Simulation summary

- Pb3SnLa4O4 (I4mm): r2SCAN meta-GGA lowest zone-centre optic mode frequency (negative when imaginary) 35.27 cm⁻¹